{"formula": "K2SiS4", "sg": "C2/m", "xc": "r²SCAN+rVV10", "average Bader volume of K [Å³]": 21.5, "average Bader volume of Si [Å³]": 5.8, "average Bader volume of S [Å³]": 33.1}
{"formula": "hexagonal Ca2LaAg6", "sg": "P6/mmm", "xc": "r²SCAN", "average Bader volume of Ca [Å³]": 15.0, "average Bader volume of La [Å³]": 23.3, "average Bader volume of Ag [Å³]": 26.9}